First-principles data

Compound, Symmetry, Method, Result
calcium tungstate, "I4_1/a, #88", r2SCAN, unit cell volume (Z = 4) 314.1 Å³
Ba2GeSe, "Cmcm, #63", r2SCAN+rVV10, unit cell volume (Z = 4) 558.9 Å³
Na2YRu4P4, "I4/mmm, #139", r2SCAN, unit cell volume (Z = 2) 370.3 Å³; volume per atom 16.83 Å³
Sc4TiNbIn6, "I4/mmm, #139", HSE06, unit cell volume 507.8 Å³; number of atoms in the cell 24
ReSSe, "F-43m, #216", HISS, unit cell volume (Z = 16) 885.9 Å³
Rh2Pt4In3Sn5, Pm, HSE06, unit cell volume (Z = 1) 288.6 Å³
Bi2Pt3Te4, "P-3m1, #164", r2SCAN+D4, unit cell volume 230.1 Å³; number of formula units Z 1
rutile hafnium oxide, -, CHGNet 0.3.0 (machine-learned potential), unit cell volume (Z = 2) 76.33 Å³; volume per atom 12.72 Å³
Ti3Ag2Ge3, "Cmcm, #63", r2SCAN, unit cell volume (Z = 4) 541.8 Å³
NbAl, P4/mmm, r2SCAN, unit cell volume 33.40 Å³; number of atoms in the cell 2
Li2Cu4S3, "C2/m, #12", r2SCAN, unit cell volume (Z = 4) 550.4 Å³; volume per atom 15.29 Å³
Mg2Tc(BF4)6, "P-1, #2", r2SCAN+rVV10, unit cell volume 375.2 Å³; number of formula units Z 1; volume per atom 11.37 Å³
delafossite copper aluminum oxide, "R-3m, #166", PET-MAD-S 1.6 (machine-learned potential), unit cell volume (hexagonal axes) 119.0 Å³; number of formula units Z 3; volume per atom 9.917 Å³
PbHgSeTe, "P3m1, #156", PBEsol, unit cell volume 143.5 Å³; number of atoms in the cell 4
MgZnSi2N4, "Pc, #7", PET-OMAD-S (machine-learned potential), unit cell volume 167.4 Å³; number of formula units Z 2
MnPd8Al2, Immm, r2SCAN, unit cell volume (22 atoms) 329.1 Å³
Cd2Zn2SSe3, "P3m1, #156", PBEsol, unit cell volume 195.2 Å³; number of formula units Z 1
SrScIn, P4/nmm, r2SCAN, unit cell volume 194.2 Å³; number of formula units Z 2; volume per atom 32.37 Å³
KCu4Se3, "P4/mmm, #123", r2SCAN+rVV10, unit cell volume (8 atoms) 151.8 Å³
MnTiSnO6, P42nm, r2SCAN+U, unit cell volume (18 atoms) 190.8 Å³
Ta2BS2, "P6_3/mmc, #194", optB86b-vdW, unit cell volume 166.2 Å³; number of formula units Z 2; volume per atom 16.62 Å³
CaCo3P2, "C2/m, #12", r2SCAN, unit cell volume (36 atoms) 473.4 Å³
LiBa2GaO4, "Cmc2_1, #36", r2SCAN, unit cell volume 495.4 Å³; number of formula units Z 4
Mg4Te3Se, "Amm2, #38", BEEF-vdW, unit cell volume 547.3 Å³; number of atoms in the cell 16